DFT results

formula; space group; functional; result
monoclinic AgBO2; C2/c; r2SCAN+rVV10; "energy above hull 87 meV/atom; cohesive energy 5.42 eV/atom; density 5.24 g/cm³"
rhombohedral Ta4K2O11; R-3c; r²SCAN; "energy above hull 0.0 meV/atom; cohesive energy 6.83 eV/atom; density 7.71 g/cm³; formation energy with spin-orbit coupling -3.018 eV/atom"